Task: estimate the the study of adsorption in HSE06 (starting from r²SCAN's structures) result for the (10-11) GaMg3Pt4 surface (R3, #146).
Answer: ΔE_ads(CO) at the HSE06 level -1.641 eV